Computed values

We ran DFT-r2SCAN on an ErSi/ZnTe(110) Schottky junction and found that its specific interfacial energy is 0.14 J/m^2.

When Li(110) on top of Ca(111), coincidence cell 3 is calculated with r²SCAN+rVV10, the work of interfacial separation is 1.07 J/m^2, the shortest distance across the interface is 3.16 Å and the work function difference (Li minus Ca) is 0.152 eV.